First-principles data

Task: estimate the r2SCAN result for Zn2SiF8 (No. 12).
Answer: volume per atom 10.8 Å³ per atom

Task: estimate the r2SCAN+rVV10 result for HgAg2GeSe2S2 (No. 5).
Answer: volume per atom 24.0 Å³ per atom

Task: estimate the r2SCAN+rVV10 result for Hg2SnGeAs4 (I-4).
Answer: volume per atom 26.5 Å³ per atom

Q: What does HSE06 give for the lanthanum cobalt nickel oxide La4Co3NiO10 (No. 2)?
A: The volume per atom is 12.9 Å³ per atom.

Task: estimate the GFN1-xTB (tight binding) result for In2Al2NP3 (Pmm2) (-3% uniaxial strain along [010]).
Answer: volume per atom 20.9 Å³ per atom

Task: estimate the r2SCAN result for LuTiO3Cl (C2/m).
Answer: volume per atom 14.4 Å³ per atom

Q: What does N12 give for intermetallic LaLu2Zn (No. 99)?
A: The volume per atom is 27.4 Å³ per atom.

Q: What does r2SCAN give for intermetallic ZrMo2Al4 (No. 139)?
A: The volume per atom is 16.4 Å³ per atom.

Q: What does PET-OMAD-S (machine-learned potential) give for Hg8Se5Te3 (No. 156)?
A: The volume per atom is 31.0 Å³ per atom.

Q: What does r2SCAN give for the copper zirconium nitride CuZr2N (No. 166)?
A: The volume per atom is 15.3 Å³ per atom.

Q: What does LDA give for intermetallic TiTaAl (No. 194)?
A: The volume per atom is 15.8 Å³ per atom.

Q: What does HSE06+D3(BJ) give for the titanium platinum selenide TiPt2Se6 (No. 164) (P = 2 GPa)?
A: The volume per atom is 19.3 Å³ per atom.